compound & space group & functional & result \\
\hline
BaSrRuSnO6 & I-4 & MACE-MPA-0 (machine-learned potential) & unit cell volume (20 atoms) 275.0 Å³; volume per atom 13.75 Å³ \\
stannite-type SnZnCu$_2$S$_4$ & - & PBEsol & conventional cell volume 310.9 Å³; number of formula units Z 2; volume per atom 19.43 Å³ \\